Compound	Symmetry	System	Theory	Remark	Result
Mg6IrAu5	Cmmm, No. 65	-	r²SCAN	-	elastic constant (C11) 175 GPa; elastic constant (C12) 39.6 GPa; elastic constant (C13) 90.1 GPa; elastic constant (C22) 164 GPa; elastic constant (C23) 87.8 GPa; elastic constant (C33) 130 GPa
NaAlVCl6	P-31c	-	r2SCAN+U	-	distance to the next valence band of its spin 0.00 eV
ScVO4	Cmcm, No. 63	-	MS0	-	energy relative to the I41/amd structure 8.74 meV/atom
Na2LiGaP2	Ibam, No. 72	-	r²SCAN	-	energy above hull 22 meV/atom; cohesive energy 2.88 eV/atom; density 2.67 g/cm³
Ba2ZnH6	P-3m1, No. 164	-	GGA-PBEsol	-	lowest optical phonon at the zone centre (negative if imaginary) 99.90 cm⁻¹; mean electronic relative permittivity 6.272; long-wavelength refractive index (mean over directions) 2.505; birefringence (extraordinary less ordinary index) -0.083
CsCuCo2Cl8	R-3, No. 148	-	HSE	-	calculated band gap 0.87 eV
KAuSe	Cmcm, No. 63	As replacing Se (As_Se)	r2SCAN+rVV10 with HSE06 band edges	-	zero phonon line (hole capture at charge -1) 1.40 eV; relaxation energy (hole capture at charge -1) 0.26 eV; mean phonon energy (hole capture at charge -1) 18 meV; lower bound on the Huang Rhys factor (hole capture at charge -1) 14.5; classical barrier to nonradiative capture (hole capture at charge -1) 1.27 eV; emission peak if radiative (hole capture at charge -1) 1.14 eV
(110)-oriented TiPd3Al surface	Cmcm, No. 63	Pd termination above Al	r²SCAN	-	surface energy 1.66 J/m2
Ba3S4I2	C2/c, No. 15	H in an interstitial position (H_i)	HSE	-	transition level above valence band (+1/-1) 1.23 eV; transition level below conduction band (+1/-1) 2.02 eV
TaS2	-	free-standing 2D crystal, bilayer, parallel stacking, S above a hollow site	LDA	-	density of states within about 0.2 eV of the Fermi level 0.777 states/eV per atom
Zr4AgIn5	P4/mmm, No. 123	-	r²SCAN	-	field gradient Vzz (Ag) 0.88 ×10²¹ V/m²; field gradient's asymmetry (Ag) 0.00
HfB12 (111) [Fm-3m] grown on Cu (111) [Fm-3m], fit 2	-	-	r2SCAN+rVV10	-	shortest distance across 2.09 Å
Ca4Au3Sn	Pmm2, No. 25	-	r²SCAN	-	mean Bader basin volume (Ca) 15.0 Å³; mean Bader basin volume (Au) 36.6 Å³; mean Bader basin volume (Sn) 40.1 Å³
LaPt2B2C	I4/mmm, No. 139	-	r²SCAN	-	mean Bader basin volume (La) 18.8 Å³; mean Bader basin volume (Pt) 18.4 Å³; mean Bader basin volume (B) 5.2 Å³; mean Bader basin volume (C) 14.9 Å³
schafarzikite-type ZnSb2O4	-	Zn antisite on the Sb site (Zn_Sb), in the growth limit that most favours this defect	r2SCAN with HSE06 band edges	-	formation energy with Fermi level in mid gap 1.52 eV
Al3O3N	Pnma, No. 62	-	r²SCAN	-	strongest infrared line 458 cm-1; strongest infrared line's intensity 1025 km/mol; total infrared intensity 6280 km/mol; highest polar longitudinal frequency 994 cm-1
BaFeO3	Pm-3m	-2.25% biaxial strain in the (001) plane, other dimensions held	HSE	-	calculated band gap 0.00 eV
Cs6ZnCl8	R-3, No. 148	-	r2SCAN+rVV10	-	electron mass (in the ab plane) 0.59 m_e; electron mass (along c) 0.55 m_e
Ti2ZrMoS8	P2/m	-1.5% uniaxial strain along [100]	HSE	-	net magnetic moment 0.17 μB/atom
Al5As3S3	Pmm2, No. 25	As antisite on the S site (As_S), Wyckoff site 2h, x = 0.5, y = 0.34, z = 0.27	r2SCAN with HSE06 band edges	-	zero phonon line (electron capture at charge 0) 1.45 eV; relaxation energy (electron capture at charge 0) 0.52 eV; mean phonon energy (electron capture at charge 0) 30 meV; lower bound on the Huang Rhys factor (electron capture at charge 0) 17.3; classical barrier to nonradiative capture (electron capture at charge 0) 0.41 eV; emission peak if radiative (electron capture at charge 0) 0.93 eV
BaYF5	C2/c, No. 15	-	r²SCAN	-	nearest neighbours (Y–F) 2.24 Å; nearest neighbours (Ba–F) 2.68 Å
Ir2RhTe3S6	C2/m, No. 12	-	HISS	-	density of states within about 0.4 eV of the Fermi level 0.220 states/eV per atom
Cs2KTaPo4	I-42m, No. 121	-	r2SCAN+rVV10	One compound that might be among its lowest competing phases, Ta21Po13 (structure by analogy, space group P6mm, with 136 atoms in its primitive cell), went uncalculated, so the energy above the hull may be too low	energy above hull 20 meV/atom
(101)-oriented RuSi4P4 surface	P1, No. 1	half a plane of P termination above P and Si, from the bulk band edges	r²SCAN	-	surface electron affinity 4.10 eV
(010)-oriented C3H9F6N3O2V2 surface	P222_1, No. 17	2 H termination above HC2 (out of H4C2), half a plane of H, half a plane of N, half a plane of H, 2 N, 3 H (out of H4C2), 2 F, C and 2 F, from the bulk band edges	r2SCAN+U+rVV10	-	surface ionization energy 3.99 eV
ZnFeSiO4	Cmcm, No. 63	-	HSE	-	sizes of the largest moments within atomic spheres (Fe) 3.47 μB
Ti3VC4	Pm-3m, No. 221	-	r²SCAN	-	bulk modulus 275 GPa
ordered Mg0.5Cd0.5S	Cm, No. 8	-	r²SCAN	-	highest polar longitudinal frequency 394 cm-1
La2AgAu	R-3m, No. 166	-	HSE	-	lowest optical phonon at the zone centre (negative if imaginary) 33.74 cm⁻¹
Ca2ScIrO6	P2_1/c, No. 14	-	r²SCAN	-	log moment slope with log volume 0.07
θ-Al2O3	C2/m	N on O's site next to a vacancy of Al	HSE	N_O–v_Al(+4) may not be converged; N_O–v_Al can rearrange into a lower defect	transition level above valence band (+4/+3) 0.46 eV; transition level below conduction band (+4/+3) 6.10 eV
MgV2O6 (001) [C2/m] on top of Zn2PN3 (100) [Cmc2_1]	-	-	r2SCAN+rVV10 with HSE06 band edges	-	valence offset (film less substrate) -2.32 eV; conduction offset (film less substrate) -2.55 eV